Task: estimate the PBE0 result for B on Be's site in wurtzite BeO (P63mc).
Answer: metastable trap level Et − Ev (-/2-) 9.22 eV and metastable trap level Et − Ev (2-/3-) 8.36 eV